DFT results

Q: What does r2SCAN shifted to the HSE06 gap give for Sr7H12At2 [No. 174]?
A: The ordinary-ray index of refraction at a wavelength of 589 nm is 2.12 and the c-axis refractive index at 589 nm is 2.09.

Q: What does r2SCAN shifted to the HSE06 gap give for RhSbO4 [No. 74]?
A: The index of refraction along a at a wavelength of 589 nm is 2.28, the refractive index along the b axis at 589 nm is 2.15 and the c-axis refractive index at 589 nm is 2.23.

Task: estimate the r2SCAN+U shifted to the HSE06 gap result for the potassium copper manganese chloride K2CuMnCl6 [No. 139].
Answer: ordinary-ray index of refraction at a wavelength of 589 nm 3.00 and c-axis refractive index at 589 nm 2.63

Q: What does r2SCAN+rVV10 shifted to the HSE06 gap give for Bi2OSF2 [No. 26]?
A: The index of refraction along a at a wavelength of 589 nm is 2.66, the refractive index along the b axis at 589 nm is 2.48 and the c-axis refractive index at 589 nm is 2.59.